DFT results

| formula | symmetry | theory | result |
|---|---|---|---|
| NaEuP3O9 | P-1 | r2SCAN | μ_0M_s 0.44 T |
| Ni3Rh3Ga | R-3 | r2SCAN | μ_0M_s 0.49 T; Fermi-level spin polarization -54 % |